First-principles data

| Crystal | Symmetry | Theory | Longitudinal wave velocity of the polycrystalline aggregate [km s⁻¹] | S-wave velocity of the polycrystalline material [km s⁻¹] | ΘD (elastic) [K] |
|---|---|---|---|---|---|
| Y4Rh4PbSi3 | I4mm | GGA-PBEsol | 4.905 | 2.737 | 337.8 |
| Sr2MoCdO6 | Fm-3m | SevenNet-l3i5 (machine-learned potential) | 5.084 | 1.629 | 226.6 |
| ZrNbAlGa3 | No. 160 | GGA-PBEsol | 5.808 | 3.352 | 440.2 |
| Sr3SnSe | No. 221 | GGA-PBEsol | 3.745 | 2.198 | 216.0 |